Q: What does DFT-r2SCAN give for TlAsO4 (Cmcm)?
A: The m*_DOS (electrons) is 0.28 m₀, the CB effective density of states at 300 K is 3.8e+18 cm⁻³, the splitting between the lowest and second-lowest conduction bands is 3.35 eV, the hole effective mass is 2.1 m₀, the density of states effective mass of holes is 2.3 m₀ and the NV (300 K) is 8.7e+19 cm⁻³.

Task: estimate the DFT-r2SCAN result for Cu₃Zn₃As₄O₁₆ (P2₁/c, #14).
Answer: energy above the convex hull 27 meV per atom, atomisation energy per atom 4.10 eV per atom and crystallographic density Dx 5.02 g/cm^3

Task: estimate the r2SCAN+rVV10 with HSE06 band edges result for an InSe/PtTeSe van der Waals heterostructure (remark: this method failed a lab check: barrier for holes).
Answer: valence-band offset (PtTeSe minus InSe) 0.850 eV

Task: estimate the r2SCAN+rVV10 result for C₂₆H₁₀F₂N₄S₂ (P1̄, #2).
Answer: m*_DOS (electrons) 2.6 m₀, CB effective density of states at 300 K 1.1e+20 cm⁻³, splitting between the lowest and second-lowest conduction bands 2.32 eV, hole effective mass 3.3 m₀, density of states effective mass of holes 4.5 m₀ and NV (300 K) 2.4e+20 cm⁻³

Q: What does r2SCAN shifted to the HSE06 gap give for GdYCu2O4 (P-3m1)?
A: The no(589 nm) is 2.22 and the refractive index n in the crystallographic c direction at λ = 589 nm is 2.04.

Q: What does r2SCAN+U give for CoPb₂PoO₆ (P1̄, #2)?
A: The theoretical band gap is 0.65 eV.

Task: estimate the DFT-r2SCAN result for Al₆AuDy₂Si₄ (R3̄m, #166).
Answer: G 52.4 GPa, Young's modulus (Y) 132 GPa, Poisson ratio (ν) 0.26, crystallographic density Dx 5.21 g/cm^3, bulk modulus B 91.3 GPa and AU 0.29

Task: estimate the DFT-r2SCAN result for GaInLa₄ (C2/m, #12).
Answer: volume per atom 30.9 A^3/atom

Q: What does DFT-r2SCAN give for LaSnF5 (C2/c)?
A: The energy above the convex hull is 151 meV per atom, the atomisation energy per atom is 5.11 eV per atom, the crystallographic density Dx is 3.93 g/cm^3 and the ΔEf with SOC is -3.452 eV per atom.

Q: What does Boltzmann equation in r2SCAN give for ZnTeO₄ (Cmmm, #65) (temperature: 300)?
A: The direction-averaged lattice contribution to the thermal conductivity at 300 K from Boltzmann transport theory at the r2SCAN level is 14.64 W/(m·K), the worst-direction phonon thermal conductivity kph at 300 K (Boltzmann transport, r2SCAN) is 4.97 W/(m·K), the r2SCAN Boltzmann-transport lattice thermal conductivity anisotropy (highest/lowest direction) at 300 K is 4.57, the mean relative spectral width of the phonon modes at 300 K from Boltzmann transport theory at the r²SCAN level is 2.14 % and the relative coherence contribution to the lattice thermal conductivity at 300 K (BTE, r2SCAN) is 2.23 %.

Task: estimate the DFT-r2SCAN result for Al₂Tb (Fd3̄m, #227).
Answer: bulk elastic modulus 86 GPa

Task: estimate the DFT-HSE06 result for ZnCdGe₂N₄ (I4̄, #82).
Answer: theoretical band gap 2.48 eV

Task: estimate the DFT-r2SCAN result for TiZrN₂ (P4/mmm, #123) (at a temperature of 600 K).
Answer: third-order force as a percentage of the second-order force for classical thermal displacements 18, four-phonon share of heat-carrying phonon scattering in per cent 15 and off-diagonal contribution to lattice thermal conductivity in percent 3

Q: What does r2SCAN+rVV10 give for Al₂NaCsBr₈ (R3̄, #148)?
A: The absolute value of the nuclear quadrupole coupling constant of sodium is 0.171 MHz, the highest NQR transition frequency for Na is 0.085 MHz, the main component Vzz of the EFG tensor at Al is -0.127 ×10²¹ V/m², the (Vxx − Vyy)/Vzz at the Al site is 0.00, the absolute value of the nuclear quadrupole coupling constant of aluminum is 0.449 MHz and the highest NQR transition frequency for Al is 0.135 MHz.

Task: estimate the DFT-HSE06 result for La on Hf's site next to Y on Hf's site in monoclinic HfO2 (P21/c) (remark: shallow levels aren't counted).
Answer: q_min (most negative stable charge) -2 e

Q: What does DFT-r2SCAN give for PdCa₂O₄ (Cmmm, #65)?
A: The lowest optical phonon frequency at Γ (imaginary shown as negative) is 131.9 cm^-1, the average high-frequency dielectric constant is 4.598 and the long-wavelength index of refraction (isotropic average) is 2.144.